1. Sc₄Ni₂C₅ in Pmm2: G0W0 from r2SCAN τe at 2 eV (G₀W₀) 6.1 fs, G₀W₀ IMFP for 2 eV electrons 1.9 nm, G₀W₀ IMFP for 5 eV electrons 0.4 nm, G0W0 hole lifetime at 2 eV 7.1 fs, hot-hole inelastic mean free path λh at 2 eV from one-shot GW 0.9 nm
2. MgScAlHfO6 in R3: EV93 hole eff. mass (directional harmonic avg.) 1.612 m_e
3. BaMn2P2 in I4/mmm: r2SCAN+D3 isotropic shear modulus 38.7 GPa, E_iso 94.7 GPa, isotropic Poisson's ratio 0.223, second-order elastic constant C11 129 GPa, second-order elastic constant C12 16.2 GPa, second-order elastic constant C13 32.7 GPa
4. Sc₆Ru₅Ga in Immm: DFT-r2SCAN (remark: metallic, and in good metals electrons carry most of the heat) Pugh's ductility index (B/G) 2.16, compressional wave velocity 5.68 km s⁻¹, transverse speed of sound 3.04 km s⁻¹, mean acoustic wave velocity 3.39 km s⁻¹, Debye temp. 396 K, minimum phonon thermal conductivity 1.0 W/m·K
5. Rb2PdI2Br2 in Pmm2: r2SCAN+rVV10 Br 4p PDOS per atom integrated over occupied states 5.5, occupied Br 4p band centre relative to the VBM -2.07 eV
6. C₂₁H₂₄O₈S₂ in P1: r2SCAN+rVV10 mean atoms-in-molecules (AIM) basin volume for C 9.7 Å^3, mean atoms-in-molecules (AIM) basin volume for H 6.7 Å^3, mean atoms-in-molecules (AIM) basin volume for O 16.9 Å^3, mean atoms-in-molecules (AIM) basin volume for S 6.3 Å^3
7. NdBi₂O₄I in P4/mmm, V_O: DFT-HSE06 (remark: further charges may be stable; 4f levels left out) (+/2+) defect level above the top of the valence band 2.03 eV, (+/2+) defect level below the bottom of the conduction band 0.02 eV
8. Ga3Al4As7 in I-4m2: DFT-r2SCAN formation energy -0.56 eV per atom
9. Cs₂CdBr₄ in P2₁/c: r2SCAN+rVV10 and r2SCAN centre of the most intense infrared absorption band 181 cm-1, integrated IR intensity (strongest peak) 61.9 km/mol, total intensity of the IR-active modes 376 km/mol, ωLO,max 207 cm-1
10. Ca₂LaRuO₆ in P-1: DFT-r2SCAN (remark: not the ground state) wavenumber of the lowest-lying optical phonon at the Brillouin zone centre (negative if imaginary) 78.38 cm-1
11. Ge₄TeSe₃ in R3m: r2SCAN+rVV10 specific heat capacity at room temperature 0.298 J/(g K)
12. CaMg2Au6 in Immm: DFT-r2SCAN optical reflectivity R at 450 nm 62 %, optical reflectivity R at 550 nm 70 %, optical reflectivity R at 633 nm 69 %, optical reflectivity R at 650 nm 70 %